Al₂MgTe₄ (Fd3̄m) was studied in r²SCAN+rVV10, where its cell volume equals 1607 Å³ and its number of atoms in the cell equals 56.

Within PET-OMat-S (machine-learned potential), Li₂CO₃ (P6₃/m) is found to have a cell volume (Z = 2) of 111.6 Å³ and a volume per atom of 9.301 Å³.

ZrOSe (F-43m) was studied in SCAN, where its cell volume equals 210.9 Å³ and its number of atoms in the cell equals 12.

SrBr2 (P-3m1) was studied in DFT (r2SCAN), where its cell volume equals 116.7 Å³, its number of formula units Z equals 1 and its volume per atom equals 38.89 Å³.

Mg₂NCl (R3̄m) was studied in DFT (PBEsol), where its cell volume (hexagonal axes, 12 atoms) equals 166.2 Å³ and its volume per atom equals 13.85 Å³.

Ni₂Rh₄Ti₂B (I4/mmm) was studied in DFT (PBEsol), where its cell volume (18 atoms) equals 223.9 Å³.

HfFe₂BaO₆ (R32) was studied in DFT (PBEsol), where its cell volume (hexagonal axes, 30 atoms) equals 333.3 Å³ and its volume per atom equals 11.11 Å³.

Within r²SCAN+D3(BJ), Sn₂TaSSe₅ (P3m1) is found to have a cell volume of 218.4 Å³ and a number of atoms in the cell of 9.

Sn₂LiAs₂ (R3̄m) was studied in DFT (r2SCAN), where its cell volume (hexagonal axes, 15 atoms) equals 357.4 Å³.

RhLiS₂ (P3̄m1) was studied in vdW-DF-cx, where its cell volume equals 62.69 Å³, its number of formula units Z equals 1 and its volume per atom equals 15.67 Å³.

Within DFT (PBEsol), OsNi₂₄Si₇ (Pm3̄m) is found to have a cell volume of 336.0 Å³ and a number of atoms in the cell of 32.

Al₂PAs (P4̄m2) was studied in PBE+D3, where its cell volume equals 174.7 Å³ and its number of formula units Z equals 2.

HfGeAs (P4/nmm) was studied in DFT (PBEsol), where its cell volume (6 atoms) equals 108.1 Å³.

Within DFT (PBEsol), gray tin (Sn) is found to have a cell volume (8 atoms) of 278.5 Å³.

Cd₂Hg₂TeSe₃ (P4̄m2) was studied in r²SCAN+rVV10, where its cell volume (8 atoms) equals 241.4 Å³ and its volume per atom equals 30.18 Å³.

Within DFT (r2SCAN), LiPt3B (P-62m) is found to have a cell volume (Z = 3) of 194.2 Å³ and a volume per atom of 12.95 Å³.